Computed values

* CO$_{2}$ (I$\bar{4}$m2): r²SCAN unit cell volume (24 atoms) 191.3 Å³
* Ru$_{2}$CuAl$_{3}$ (P2/m): MACE-MPA-0 (machine-learned potential) cell volume V (Z = 1) 80.69 Å³, volume per atom 13.45 Å³
* CuYGe (P6$_{3}$mc): PET-OMAD-S (machine-learned potential) volume of the conventional unit cell (Z = 2) 109.7 Å³
* LaZn$_{3}$O$_{4}$ (Pm$\bar{3}$n): r²SCAN cell volume (Z = 2) 201.5 Å³
* Rb$_{2}$Ce$_{2}$PaSe$_{6}$ (C2/m): r²SCAN+rVV10 volume of the conventional unit cell (Z = 2) 772.9 Å³
* HfNbCN (P3m1): GGA-PBEsol unit cell volume 45.19 Å³, number of atoms in the cell 4, volume per atom 11.30 Å³
* Pd2Ni2GeSi3 (Pm): PET-OMat-S (machine-learned potential) conventional cell volume 112.3 Å³, number of formula units Z 1
* ThNiSi (I4$_{1}$md): r²SCAN unit cell volume 232.9 Å³, number of formula units Z 4
* SnGe4Se3Te2 (I4mm): MACE-MPA-0 (machine-learned potential) conventional cell volume 522.8 Å³, number of formula units Z 2
* Ba$_{3}$BrCl$_{5}$ (Amm2): GGA-PBEsol volume of the conventional unit cell (18 atoms) 524.3 Å³
* Mo$_{2}$C (I4/mcm): SG4 cell volume V (Z = 4) 137.9 Å³
* LiCaLuF$_{6}$ (P3): MACE-MPA-0 (machine-learned potential) unit cell volume (9 atoms) 103.7 Å³